Calculated properties

Crystal, Symmetry, experiment, Functional, Result
cubic LiVCoAl, F-43m, -, DFT-r2SCAN, frequency of the highest optical mode at Γ in the computed cell 544.1 cm-1
orthorhombic Ca4FePtO8, Cmmm, -, CHGNet 0.3.0 (machine-learned potential), frequency of the highest optical mode at Γ in the computed cell 659.7 cm-1
tetragonal Ca2GaSbO6, I4/m, -, r²SCAN+D3(BJ), frequency of the highest optical mode at Γ in the computed cell 809.1 cm-1
triclinic CaAl2Ga2O7, P-1, -, DFT-PBEsol, frequency of the highest optical mode at Γ in the computed cell 861.5 cm-1; mixing enthalpy with respect to C2/c CaGa4O7 and C2/c CaAl4O7 3.450 meV atom⁻¹
B1 InN, -, "InN (wurtzite, P63mc): Debye temperature = 660 K (calorimetric, calorimetry)", DFT-PBEsol, "frequency of the highest optical mode at Γ in the computed cell 478.7 cm-1; Poisson's ratio (Voigt–Reuss–Hill average) 0.256; speed of sound (longitudinal, polycrystalline) 6.109 km s⁻¹; transverse elastic wave velocity in the polycrystal 3.501 km s⁻¹; ΘD (elastic) 497.9 K"
tetragonal La2NiPtBi2, P-4m2, -, DFT-PBEsol, frequency of the highest optical mode at Γ in the computed cell 158.4 cm-1; mixing enthalpy with respect to F-43m LaNiBi and F-43m LaPtBi 11.13 meV atom⁻¹
monoclinic InAl2AsSb2, Cm, -, DFT-PBEsol, frequency of the highest optical mode at Γ in the computed cell 323.4 cm-1
monoclinic PoTeSe4, P2/m, -, r²SCAN+D3(BJ), frequency of the highest optical mode at Γ in the computed cell 214.7 cm-1; mixing enthalpy with respect to R-3m TeSe2 and R-3m PoSe2 2.201 meV atom⁻¹
triclinic YLu5WO12, P1, -, PET-OMAD-S (machine-learned potential), frequency of the highest optical mode at Γ in the computed cell 770.1 cm-1; mixing enthalpy with respect to R-3 Y6WO12 and R-3 Lu6WO12 2.870 meV atom⁻¹
La2SnPbO2, P4mm, -, HISS, frequency of the highest optical mode at Γ in the computed cell 529.7 cm-1